A neutral Sn-on-In antisite in Ag8In2Sn [P-1] (33-atom cell, from the pure elements) was studied in PET-OMat-S (machine-learned potential), where its formation enthalpy equals 0.14 eV.
Within MACE-MPA-0+D3(BJ) (machine-learned potential), neutral Ga on the Sb site (site 2 of 6) in ordered In₀.₁₂₅Ga₀.₈₇₅Sb [Pmm2] (32-atom cell, from the pure elements) is found to have a formation enthalpy of 0.73 eV.
A neutral Ag vacancy (site 4 of 4) in Ag4Al3 [R3m] (28-atom cell, Al-rich) was studied in PBEsol, where its formation enthalpy equals 0.90 eV.
Within r2SCAN, a neutral vacant Ni site in Mo₂NiPt₃ [Pmmm] (Ni-rich) is found to have a formation enthalpy of 1.94 eV.